{"formula": "TlUCl4", "sg": "C2/c", "xc": "r²SCAN+U", "average net Bader charge per Tl atom [e]": 0.80, "average net Bader charge per U atom [e]": 2.05, "average net Bader charge per Cl atom [e]": -0.71}
{"formula": "MnGaSi", "sg": "I4/mmm", "xc": "r²SCAN", "remark": "metallic, and in good metals electrons carry most of the heat", "K/μ": 1.73, "longitudinal sound velocity [km/s]": 6.52, "shear sound velocity [km/s]": 3.73, "Debye velocity [km/s]": 4.14, "characteristic Debye temperature Θ [K]": 521, "minimum lattice thermal conductivity κ_min [W/mK]": 1.4}
{"formula": "Cu₂TaGe", "sg": "P4/mmm, tetragonal", "xc": "r²SCAN", "electric field gradient Vzz at Cu [×10²¹ V/m²]": -3.78, "Cu quadrupolar asymmetry parameter ηQ": 0.51, "unsigned quadrupole coupling constant (QCC) of Cu [MHz]": 20.1, "max. NQR freq. (Cu) [MHz]": 10.5, "electric field gradient Vzz at Ta [×10²¹ V/m²]": -11.5, "Ta quadrupolar asymmetry parameter ηQ": 0.00}
{"formula": "AgZn₂WO₆", "sg": "C2/m, monoclinic", "xc": "r²SCAN", "distance to the convex hull [meV atom⁻¹]": 90, "atomization energy per atom [eV atom⁻¹]": 4.64, "density ρ [g/cm^3]": 7.09, "DFT+SOC formation energy [eV atom⁻¹]": -1.548}
{"formula": "Mg3Tl2Ga3", "sg": "C2/m", "xc": "GGA-PBEsol", "unit cell dimension a [Å]": 6.225, "unit-cell parameter b [Å]": 17.60, "unit-cell parameter c [Å]": 4.311, "density ρ [g/cm^3]": 6.769, "mean NN distance [Å]": 2.960, "average distance from Tl to its 12 nearest neighbors [Å]": 3.220}
{"formula": "amorphous GaAsTeSe (atomic ratio Ga:As:Te:Se = 17:31:29:23)", "xc": "r²SCAN+rVV10", "remark": "a learned potential made the glass", "density ρ [g/cm^3]": 5.047, "Young's modulus (Y) [GPa]": 24.2, "mean coordination number (MCN)": 2.83, "bond length (mean) [Å]": 2.541, "formation energy E_f [eV atom⁻¹]": -0.156}
{"formula": "Np₂MnIr₃", "sg": "R-3m, rhombohedral", "xc": "r²SCAN", "mean atomic volume [Å³/atom]": 18.0}
{"formula": "La₂Ti₂SiO₉", "sg": "C2/m, monoclinic", "case": "hole transport", "xc": "HSE06 with spin–orbit coupling", "thermoelectric power at 600 K and a carrier density of 1e+18 cm⁻³ [μV K⁻¹]": 739, "thermoelectric power at 600 K and a carrier density of 1e+19 cm⁻³ [μV K⁻¹]": 540, "thermoelectric power at 600 K and a carrier density of 1e+20 cm⁻³ [μV K⁻¹]": 342, "thermoelectric power at 600 K and a carrier density of 1e+21 cm⁻³ [μV K⁻¹]": 150}
{"formula": "Cd3Hg3Se5Te", "sg": "P3m1", "xc": "N12", "elastic stiffness c44 [GPa]": 13.39, "ν_VRH": 0.349, "isotropic aggregate VP [km/s]": 3.118, "polycrystalline shear wave velocity [km/s]": 1.501, "Debye characteristic temperature from elastic data [K]": 161.7}
{"formula": "In₂AlP₃", "sg": "C2/m, monoclinic", "case": "+0.75% biaxial strain in the (001) plane", "xc": "WC", "calculated energy band gap [eV]": 0.00}
{"formula": "SrCaPdAg", "sg": "Amm2, orthorhombic", "xc": "r²SCAN", "remark": "metallic, and in good metals electrons carry most of the heat", "K/μ": 2.18, "longitudinal sound velocity [km/s]": 3.54, "shear sound velocity [km/s]": 1.89, "Debye velocity [km/s]": 2.11, "characteristic Debye temperature Θ [K]": 209, "minimum lattice thermal conductivity κ_min [W/mK]": 0.45}
{"formula": "CH2ClF", "sg": "P21", "xc": "r²SCAN+rVV10", "mean C Bader volume [Å3]": 7.4, "mean H Bader volume [Å3]": 5.7, "mean Cl Bader volume [Å3]": 28.9, "mean F Bader volume [Å3]": 15.0}